Calculated properties

DFT-r2SCAN gives Y₄O₄S₃ [No. 38] an average on-site harmonic force constant for yttrium of 217 N/m, an average on-site harmonic force constant for oxygen of 186 N/m and an average on-site harmonic force constant for sulfur of 108 N/m.

DFT-r2SCAN predicts that PtCuGa [No. 12] (remark: metallic, and in good metals electrons carry most of the heat) has a Pugh's ratio B/G of 4.24, a longitudinal sound velocity of 4.06 km/s, a vt of 1.72 km/s, an average elastic wave velocity vm of 1.94 km/s, a θD of 240 K and a κ_min of 0.72 W/m·K.

DFT-r2SCAN gives LaCeCuS₄ [No. 11] an average QTAIM charge of La of 1.93 e, an average QTAIM charge of Ce of 1.89 e, an average QTAIM charge of Cu of 0.49 e and an average QTAIM charge of S of -1.08 e.

DFT-r2SCAN predicts that Ni5Pt7 [P-1] has a ρλ product along the least favorable axis of 11.4 ×10⁻¹⁶ Ω m² and a current spin polarisation P of 34 %.

rVV10 predicts that a sheet of CaOCl [C2/m] (2 layers) has a reciprocal of the direction-averaged inverse hole effective mass of 1.726 mₑ.

r2SCAN+rVV10 predicts that C₂₄H₂₈F₁₀N₂O₆ [No. 2] has a theoretical Eg^dir of 3.54 eV.

r2SCAN+rVV10 gives Tl₄Au₆S₅ [No. 157] a distance to the convex hull of 67 meV atom⁻¹, an atomization energy per atom of 3.40 eV atom⁻¹, a crystal density of 9.36 g/cc and an energy of formation including the spin-orbit interaction of -0.170 eV atom⁻¹.

DFT-r2SCAN gives GdYAg₂O₄ [No. 164] a maximum integrated spin magnetization within an atomic sphere of 6.85 μ_B.

r2SCAN with HSE06 band edges gives interstitial hafnium (Hfᵢ) in Cu₂HfSe₃ [No. 12] (in the growth environment that most promotes this defect) a formation energy E_f of the defect with charge +4 for a Fermi level at the top of the valence band of 1.06 eV and a formation energy E_f of the defect with charge +3 for a Fermi level at the top of the valence band of 1.78 eV.

DFT-r2SCAN gives ScGaO₃ [No. 160] (temperature: 300) a lattice thermal conductivity κL in the c direction at room temperature from the phonon BTE with the r2SCAN functional of 11.43 W/m·K.

MACE-MPA-0 (machine-learned potential) predicts that W [No. 223] (+2.4% (110) biaxial strain, out-of-plane dimension fixed) has a softest optical mode frequency at q = 0 (negative if unstable) of 50.66 cm^-1.

r2SCAN+rVV10 predicts that BiSn₄Te₅ [No. 87] has an atomic volume of 32.0 Å³/atom.

As measured, BaZrO3 (Pm-3m) has a static permittivity of 40 (ceramic, at 7 GHz). HSEsol gives cubic perovskite BaZrO₃ an ε(0) of 51.3.

r2SCAN with HSE06 band edges predicts that interstitial oxygen (Oᵢ) in Ba₃As₂P₄O₁₆ [No. 15] (in the growth environment that most promotes this defect) (remark: further charges may be stable) has a midgap formation energy of 0.99 eV.

a learned potential, harmonic, on a structure that the potential relaxed and DFT didn't gives NF3 [P213] a minimum optical mode frequency at Γ from a machine-learning force field (MLFF, imaginary modes negative) of 21 cm^-1, a MLIP highest zone-center phonon frequency without the non-analytical correction of 1050 cm^-1, a lowest vibrational wavenumber among modes that double the unit cell (machine-learned force field, negative when imaginary) of 11 cm^-1, a frequency of the most unstable phonon mode with a machine-learned interatomic potential (negative, or 0 if all modes are stable) of 0 cm^-1, a highest phonon frequency from a machine-learned interatomic potential of 1054 cm^-1 and a MLIP-predicted mean phonon wavenumber of 401 cm^-1.

DFT-PBEsol gives Cd₂Zn₃STe₄ [No. 160] an atomic volume of 28.5 Å³/atom.